Simulation summary

According to r2SCAN+rVV10, HfLu2S6Sn (space group C2/m) has a unit cell volume of 494.8 Å³ and a number of atoms in the cell of 20.
At the r2SCAN meta-GGA level, Al2CuNiRu2 (space group P4mm) shows a unit cell volume (12 atoms) of 151.0 Å³ and a volume per atom of 12.58 Å³.
At the r2SCAN+U level, F7LiNiV (space group C2221) shows a unit cell volume of 439.2 Å³, a number of formula units Z of 4 and a volume per atom of 10.98 Å³.
At the r2SCAN+rVV10 level, F4H7Mg5NO10Zn (space group P21) shows a unit cell volume (Z = 2) of 531.4 Å³.
According to r2SCAN meta-GGA, Sc3Be3Ge2Si (space group P-6m2) has a unit cell volume of 138.7 Å³, a number of formula units Z of 1 and a volume per atom of 15.41 Å³.
At the optPBE-vdW level, tin ditelluride (SnTe2) (space group P-3m1) shows a unit cell volume of 97.79 Å³, a number of atoms in the cell of 3 and a volume per atom of 32.60 Å³.
At the DFT (PBEsol) level, Al4CeGa2Ir (space group P4/mmm) shows a unit cell volume of 144.3 Å³ and a number of formula units Z of 1.
At the DFT (PBEsol) level, RhTa (space group Cmcm) shows a unit cell volume of 126.0 Å³, a number of formula units Z of 4 and a volume per atom of 15.76 Å³.
At the r2SCAN+U level, FeMoO8Ta2 (space group Imm2) shows a unit cell volume of 278.6 Å³ and a number of formula units Z of 2.
At the revPBE level, cobalt (Co) (space group Fm-3m) shows a unit cell volume (4 atoms) of 44.68 Å³.
At the GFN1-xTB (tight binding) level, OTi6 (space group P-31m) shows a unit cell volume of 110.6 Å³ and a number of atoms in the cell of 7.
At the r2SCAN meta-GGA level, BaCaIn2Rh (space group P4/mmm) shows a unit cell volume (Z = 1) of 147.1 Å³.
According to r2SCAN+SOC, In3Rh2 (space group P-3m1) has a unit cell volume of 95.78 Å³, a number of formula units Z of 1 and a volume per atom of 19.16 Å³.
According to DFT (PBE), F8KScZn2 (space group Cm) has a unit cell volume (24 atoms) of 345.0 Å³.
At the r2SCAN meta-GGA level, CuZn3 (space group Pmmm) shows a unit cell volume (4 atoms) of 52.82 Å³.
At the HSE12s level, Ag3Y6Al2In (space group Immm) shows a unit cell volume of 596.3 Å³ and a number of atoms in the cell of 24.
At the r2SCAN+U level, BaCrF4Hg (space group I-4m2) shows a unit cell volume (14 atoms) of 263.9 Å³.
According to r2SCAN meta-GGA, Ag5Au3Si2 (space group Cm) has a unit cell volume (Z = 2) of 361.0 Å³.
According to DFT (PBEsol), AgCuS (space group Cmcm) has a unit cell volume of 211.5 Å³, a number of atoms in the cell of 12 and a volume per atom of 17.62 Å³.
According to LAK, TaAu3 (space group P63/mmc) has a unit cell volume of 148.0 Å³ and a number of formula units Z of 2.
According to DFT (PBEsol), MnPbSn (space group Ima2) has a unit cell volume of 245.0 Å³, a number of atoms in the cell of 12 and a volume per atom of 20.42 Å³.
According to r2SCAN meta-GGA, CrNi5Zn4 (space group P4/mmm) has a unit cell volume (Z = 1) of 116.1 Å³.
At the PET-OMat-S (machine-learned potential) level, N3NbTi2 (space group I4/mmm) shows a unit cell volume of 121.8 Å³, a number of atoms in the cell of 12 and a volume per atom of 10.15 Å³.
At the r2SCAN+rVV10 level, NiSc7Br12 (space group R-3) shows a unit cell volume (hexagonal axes, 60 atoms) of 1552 Å³ and a volume per atom of 25.86 Å³.
At the r2SCAN meta-GGA level, Ni3InAlSe2 (space group R-3m) shows a unit cell volume (hexagonal axes, 21 atoms) of 334.5 Å³.
At the PET-MAD-S 1.6 (machine-learned potential) level, niobium pentoxide (Nb2O5) (space group Cmmm) shows a unit cell volume (14 atoms) of 193.2 Å³.
According to r2SCAN+rVV10, AgO2Sc (space group P63/mmc) has a unit cell volume (Z = 2) of 109.1 Å³ and a volume per atom of 13.64 Å³.
According to MS1, AsB4PSb2 (space group Pmm2) has a unit cell volume of 122.6 Å³ and a number of atoms in the cell of 8.
At the r2SCAN+rVV10 level, Rb2Te3V (space group P-1) shows a unit cell volume of 477.6 Å³ and a number of atoms in the cell of 12.
According to DFT (PBEsol), chalcopyrite BeGeP2 has a unit cell volume of 275.9 Å³ and a number of atoms in the cell of 16.
At the HSE06 hybrid DFT level, AsNb4O16Sb3 (space group P1) shows a unit cell volume (Z = 1) of 345.5 Å³.
According to r2SCAN meta-GGA, gallium-I has a unit cell volume of 154.8 Å³ and a number of atoms in the cell of 8.